Calculated properties

Formula, Symmetry, System, Method, Result
Rb3Au3Sb2, R-3m, "(01-12) surface, ending in half a plane of RbAu over Rb", r2SCAN+rVV10, "surface relaxation Δz of the outer Au atoms (relative to the slab center, outward positive) -0.06 Å; surface relaxation Δz of the outer Rb atoms (relative to the slab center, outward positive) -0.25 Å"
Rb(NH₃)₂Se, "C2/c, monoclinic", -, r2SCAN+rVV10, average Bader volume of Rb 29.0 Å^3; average Bader volume of N 19.5 Å^3; average Bader volume of H 4.3 Å^3; average Bader volume of Se 36.7 Å^3